First-principles data

Formula  Symmetry  Method  E_hull [meV per atom]  Energy of cohesion [eV atom⁻¹]  Electronic density of states at the Fermi level N(EF) [per eV per atom]  Bare electronic specific heat coefficient γ [mJ/(mol K²)]  Density [g/cm³]  SOC-corrected formation energy [eV atom⁻¹]
NiSnTe4  P2/m  r2SCAN+rVV10  65  3.22  0.37  5.28  7.07  -0.153